Computed values

AM05 predicts that CsErZnSe3 [Cmcm] has a unit cell volume (24 atoms) of 710.6 Å³. r²SCAN+D3(BJ) gives diarsenic triselenide [P-3m1] a unit cell volume of 116.1 Å³, a number of atoms in the cell of 5 and a volume per atom of 23.22 Å³. DFT-r2SCAN gives PdHg2 [P4/mmm] a volume of the conventional unit cell of 66.78 Å³ and a number of formula units Z of 1. DFT-r2SCAN predicts that TaAl [P4/mmm] has a volume of the conventional unit cell of 33.16 Å³ and a number of atoms in the cell of 2. DFT-PBEsol gives MnNiCu [I4mm] a cell volume V (6 atoms) of 68.95 Å³. r²SCANh gives ZnInGaSe4 [I-4] a unit-cell volume of 358.4 Å³ and a number of formula units Z of 2. DFT (LDA) gives CsTaAs2 [I-42d] a unit cell volume of 568.4 Å³, a number of atoms in the cell of 16 and a volume per atom of 35.52 Å³. DFT-r2SCAN predicts that Sr3Ni2H9 [P-3m1] has a cell volume of 151.5 Å³ and a number of atoms in the cell of 14. r²SCAN+rVV10 predicts that BeAlAsSe [Pmn21] has a volume of the unit cell of 159.2 Å³, a number of formula units Z of 2 and a volume per atom of 19.90 Å³. r²SCAN+rVV10 predicts that Tl4ZnTe3 [Iba2] has a unit cell volume (Z = 4) of 1032 Å³. DFT-PBE predicts that ordered W0.5Mo0.5N [P3m1] has a unit cell volume (4 atoms) of 47.54 Å³ and a volume per atom of 11.88 Å³. DFT-PBEsol predicts that hafnium(IV) silicate [I41md] has a cell volume (Z = 4) of 243.1 Å³. DFT-PBEsol gives ordered Ta1.5Nb0.5Mn [P4/mmm] a cell volume V of 90.83 Å³ and a number of atoms in the cell of 6. r²SCANh+SOC gives In4PAsSb2 [R3m] a unit cell volume (hexagonal axes) of 737.9 Å³ and a number of atoms in the cell of 24. MACE-MPA-0 (machine-learned potential) gives Ti7Mo6 [R-3m] a cell volume (hexagonal axes) of 657.3 Å³ and a number of formula units Z of 3. r²SCAN+rVV10 gives Cs2Hg3Sn2S8 [P-1] a cell volume V of 435.3 Å³ and a number of atoms in the cell of 15. r²SCAN+U predicts that PbNi6O7 [P4/nmm] has a unit cell volume of 604.8 Å³ and a number of atoms in the cell of 56. rVV10 predicts that AlGaTeSe2 [Cm] has a conventional cell volume of 261.2 Å³ and a number of atoms in the cell of 10. GFN1-xTB (tight binding) gives CdBi4Te7 [P-3m1] a conventional cell volume (Z = 1) of 359.0 Å³. MACE-MPA-0 (machine-learned potential) predicts that VNiGa [P-6m2] has a conventional cell volume of 38.10 Å³ and a number of formula units Z of 1. DFT-r2SCAN predicts that ordered K0.5Li0.5F [P4/nmm] has a conventional cell volume (8 atoms) of 105.0 Å³. DFT-PBEsol predicts that K5AuO2Te [P4/mmm] has a unit cell volume (Z = 1) of 262.0 Å³. DFT-r2SCAN predicts that Sr4PbCeO8 [P2/m] has a unit cell volume of 224.4 Å³ and a number of atoms in the cell of 14. r²SCAN+rVV10 predicts that KAl2GeAs [Pnma] has a unit cell volume of 465.4 Å³ and a number of formula units Z of 4. DFT-r2SCAN gives In2AlN2As [P3m1] a cell volume of 105.9 Å³ and a number of formula units Z of 1. DFT-r2SCAN predicts that CsAgSeF6 [P312] has a unit cell volume of 192.4 Å³, a number of formula units Z of 1 and a volume per atom of 21.38 Å³. DFT-r2SCAN predicts that Fr2ZrW3O12 [C2] has a unit cell volume (Z = 2) of 581.8 Å³. OFR2 predicts that NbW8 [I4/mmm] has a unit cell volume of 287.0 Å³ and a number of atoms in the cell of 18. vdW-DF2 predicts that B1 lanthanum monoantimonide has a cell volume of 305.7 Å³ and a number of atoms in the cell of 8. DFT-PBEsol predicts that CrPt2In [P4/mmm] has a unit cell volume (Z = 1) of 63.40 Å³. HISS predicts that LaYCu4Si4 [Cmmm] has a conventional cell volume of 327.3 Å³, a number of atoms in the cell of 20 and a volume per atom of 16.37 Å³. r²SCAN+U gives SrLaCuOsO6 [P1] a conventional cell volume (10 atoms) of 124.4 Å³.